Calculated properties

With DFT (r2SCAN), we obtain for Sc2ZrSnC [P4/mmm] a real part of the relative permittivity at 633 nm of 5.1 and an imaginary permittivity ε″ at 633 nm of 17.
With DFT (r2SCAN), we obtain for Mg2ZnAl3 [R-3m] a width of the hyperbolic region of 0.00 eV and a mean imaginary part of the interband dielectric function from 800 to 2500 nm of 59.
With DFT (r2SCAN), we obtain for Hf2AlN MAX phase [P63/mmc] a one-dimensional r.m.s. amplitude of vibration of hafnium atoms at 0 K of 0.027 Å, a one-dimensional r.m.s. amplitude of vibration of aluminum atoms at 0 K of 0.055 Å and a one-dimensional r.m.s. amplitude of vibration of nitrogen atoms at 0 K of 0.050 Å.
With rev-vdW-DF2, we obtain for Ta2NbSe6H3 [Cm] (remark: doubtful) an electron band mass of 0.59 m_e.
Calculations on Si migration by the interstitial mechanism in AlAs (zinc-blende, charge +2) with RPA+ on r²SCAN's orbitals (remark: At the highest saddle the closed shell isn't the lowest electronic state; r2SCAN's gap at that k-point is only 0.27 eV in one structure, and the RPA is unsure at small gaps) yield an Em (3D) of 1.40 eV.
Calculations on Li2MnF5 [C2/c] with r²SCAN + spin-orbit coupling yield an orbital moment μL of Mn for spins parallel to [−0.04 0.01 1] of -0.022 μ_B.
Calculations on KI [Fm-3m] (on the r2SCAN+rVV10 structure) with DFT (PBEsol) (remark: on the structure from r²SCAN+rVV10) yield an ε∞ of 2.95. Measurements on it find an electronic permittivity of 2.7 (cubic).
With hybrid DFT (HSE06), we obtain for ZrV2S5Se [Cm] a calculated energy gap of 0.0 eV.
With DFT (r2SCAN), we obtain for RbUO3F [P21/m] an avg. Bader charge (Rb) of 0.89 e, an avg. Bader charge (U) of 3.08 e, an avg. Bader charge (O) of -1.07 e and an avg. Bader charge (F) of -0.77 e.
With rev-vdW-DF2, we obtain for TiMnTe4 [C2/m] (8 GPa) an electronic density of states near the Fermi level (within about 0.2 eV) of 0.582 states/eV per atom, a near-EF spin polarization of -26.00 % and a largest on-site spin moment of 2.397 μ_B.
With PBEsol+SOC, we obtain for CoNi4Al5 [P3m1] (8 GPa) an electronic density of states near the Fermi level (within about 0.2 eV) of 0.670 states/eV per atom, a largest on-site spin moment of 0.975 μ_B and a maximum on-site orbital magnetic moment (absolute value) of 0.061 μ_B.
With r²SCAN with HSE06 band edges, we obtain for a Mo antisite on the Zn site in double perovskite Ba2ZnMoO6 a ZPL energy for hole capture by the +1 charge state of 3.14 eV, a relaxation energy E_rel (hole capture, initial charge +1) of 0.77 eV, a mean energy of the phonons coupled to hole capture by a centre of charge +1 of 59 meV, a lower-bound estimate of the Huang–Rhys parameter S for hole trapping in charge state +1 of 12.9, a classical NMP hole-capture barrier (initial charge state +1) of 1.83 eV and a free-to-bound emission peak (radiative hole capture, initial q = +1) of 2.37 eV.